Computed values

Ni₆SnSi [P4/mmm] by r2SCAN → optical absorption per unit volume of a small spherical particle in water between 400 and 700 nm 20 μm²/μm³, optical absorption per unit volume of a small spherical particle in water between 700 and 1350 nm 2.7 μm²/μm³
P42/mnm SnO2(100) on P63/mmc AgAlO2(11-20) by r2SCAN+rVV10 with HSE06 band edges → band offset VBM(film) − VBM(substrate) -2.23 eV, band offset CBM(film) − CBM(substrate) -2.25 eV